Calculated properties

| compound | space group | theory | result |
|---|---|---|---|
| CsLiHgS2 | I-4m2, tetragonal | r2SCAN | unit-cell volume 260.3 Å³; number of atoms in the cell 10 |
| Ti3Co3GeSi2 | P-6 | r2SCAN | unit-cell volume 116.6 Å³; number of atoms in the cell 9 |
| Cu2GaZn3 | P-4m2 | GAM | unit-cell volume 105.1 Å³; number of formula units Z 1 |
| In6AlAs7 | R3m, rhombohedral | PBEsol | unit-cell volume (hexagonal axes) 1150 Å³; number of atoms in the cell 42 |